Simulation summary

- ZnBe3Te4 (I-42m): DD-r2SCANH with spin-orbit coupling smallest vertical gap relative to the band gap E_g, both from DD-r2SCANH 0.00 eV
- Al5BO5 (P3): DD-r2SCANH smallest vertical gap relative to the band gap E_g, both from DD-r2SCANH 0.23 eV